DFT results

formula  space group  functional  result
Hf2Ti4Al3N3  No. 15  r²SCAN  2p-projected electron count per N site in the occupied bands 4.1; occupied N 2p band center relative to the Fermi level -5.54 eV
K2Sb4O7  No. 15  r²SCAN  3p-projected electron count per K site in the occupied bands 6.0; mean energy of the filled potassium 3p states measured from the valence band edge -12.43 eV; 5s-projected electron count per Sb site in the occupied bands 1.5; mean energy of the filled antimony 5s states measured from the valence band edge -6.41 eV; 5p-projected electron count per Sb site in the occupied bands 1.6; mean energy of the filled antimony 5p states measured from the valence band edge -3.47 eV